Simulation summary

LaTa3O9 [Pnma, No. 62] was studied in MACE-MPA-0+D3(BJ) (machine-learned potential), where its volume of the conventional unit cell (Z = 4) equals 638.5 Å³ and its volume per atom equals 12.28 Å³. Within r²SCAN, CaZrIr2Al [I-4m2, No. 119] is found to have a volume of the conventional unit cell (10 atoms) of 202.1 Å³ and a volume per atom of 20.21 Å³. NaLaSe2 [P-3m1] was studied in PBEsol, where its volume of the conventional unit cell equals 114.1 Å³ and its number of atoms in the cell equals 4. Within r2SCAN+rVV10, FrP15 [P-1, No. 2] is found to have a volume of the conventional unit cell (Z = 2) of 808.0 Å³. Ag2H3C6O4SCl [P2_1/c, No. 14] was studied in r2SCAN+rVV10, where its volume of the conventional unit cell equals 817.4 Å³ and its number of formula units Z equals 4. Within r²SCAN, TaW4Mo5 [P4/mmm, No. 123] is found to have a volume of the conventional unit cell (10 atoms) of 159.9 Å³. Within PET-OMAD-S (machine-learned potential), MoGeSi [I4mm, No. 107] is found to have a volume of the conventional unit cell of 84.18 Å³, a number of atoms in the cell of 6 and a volume per atom of 14.03 Å³. Within SCAN, bixbyite-type dithulium trisulfide is found to have a volume of the conventional unit cell of 1926 Å³, a number of atoms in the cell of 80 and a volume per atom of 24.07 Å³. Within r²SCAN, FePtMnNi5 [P4/mmm, No. 123] is found to have a volume of the conventional unit cell of 93.78 Å³ and a number of atoms in the cell of 8. Within r²SCAN, Ti2Fe3Si [P63/mmc] is found to have a volume of the conventional unit cell (Z = 2) of 154.8 Å³. K8Au4P2BiSb [Imm2, No. 44] was studied in r²SCAN, where its volume of the conventional unit cell (32 atoms) equals 1015 Å³. Pd2LiSn [Fm-3m] was studied in r2SCAN+rVV10, where its volume of the conventional unit cell (Z = 4) equals 246.1 Å³. RbPtTl4Te2 [P4/mmm, No. 123] was studied in r2SCAN+rVV10, where its volume of the conventional unit cell (Z = 1) equals 259.3 Å³. Pt5Ge2 [C2/c] was studied in r²SCAN, where its volume of the conventional unit cell equals 453.9 Å³ and its number of formula units Z equals 4. Within r²SCAN, Pb4Po3Te [Pm-3m, No. 221] is found to have a volume of the conventional unit cell (Z = 1) of 292.1 Å³ and a volume per atom of 36.51 Å³. Within r²SCAN, Ba2AuAl7 [P-4m2] is found to have a volume of the conventional unit cell of 233.1 Å³ and a number of formula units Z of 1. CuC2NH2Br [P-1, No. 2] was studied in rVV10, where its volume of the conventional unit cell (Z = 2) equals 190.7 Å³ and its volume per atom equals 13.62 Å³. K2CoH7 [Imm2, No. 44] was studied in r²SCAN, where its volume of the conventional unit cell (Z = 2) equals 262.0 Å³ and its volume per atom equals 13.10 Å³. Ba2GeSi3O10 [P2_1, No. 4] was studied in r²SCAN, where its volume of the conventional unit cell equals 494.4 Å³ and its number of formula units Z equals 2. Pt5Rh3 [I4/mmm, No. 139] was studied in PBEsol, where its volume of the conventional unit cell (16 atoms) equals 231.1 Å³. Li4CaSb2 [R-3m] was studied in r2SCAN+rVV10, where its volume of the conventional unit cell (hexagonal axes) equals 454.0 Å³, its number of atoms in the cell equals 21 and its volume per atom equals 21.62 Å³. Within PBEsol, GaScAl2N4 [R-3m, No. 166] is found to have a volume of the conventional unit cell (hexagonal axes) of 223.5 Å³ and a number of atoms in the cell of 24. TaAsS [P4/nmm, No. 129] was studied in PBEsol, where its volume of the conventional unit cell (6 atoms) equals 99.80 Å³. Rb2LuAuBr6 [I4/mmm, No. 139] was studied in r2SCAN+rVV10, where its volume of the conventional unit cell equals 682.6 Å³ and its number of formula units Z equals 2. Ti2W3 [R-3m] was studied in HSE06, where its volume of the conventional unit cell (hexagonal axes) equals 238.5 Å³, its number of formula units Z equals 3 and its volume per atom equals 15.90 Å³. Within r²SCAN, Sc13Zr2N16 [I4/mmm, No. 139] is found to have a volume of the conventional unit cell of 733.5 Å³ and a number of formula units Z of 2. elemental tin (Sn) [Ia-3, No. 206] was studied in GFN1-xTB (tight binding), where its volume of the conventional unit cell equals 479.9 Å³ and its number of atoms in the cell equals 16. Sr2NbTiO6 [P4/mmm, No. 123] was studied in PBE, where its volume of the conventional unit cell equals 128.7 Å³ and its number of formula units Z equals 1. Within HSE12s, In3Al2SbTe6 [C2/m] is found to have a volume of the conventional unit cell of 717.1 Å³ and a number of atoms in the cell of 24. Within r2SCAN+rVV10, Cs2LiTl2Cl5 [I-4m2, No. 119] is found to have a volume of the conventional unit cell of 569.6 Å³ and a number of formula units Z of 2. LaPd6As4 [P-6m2, No. 187] was studied in r²SCAN, where its volume of the conventional unit cell (Z = 1) equals 190.6 Å³ and its volume per atom equals 17.33 Å³. caesium manganese bromide (CsMnBr3) [R-3m, No. 166] was studied in r2SCAN+U+rVV10, where its volume of the conventional unit cell (hexagonal axes) equals 1435 Å³ and its number of atoms in the cell equals 45.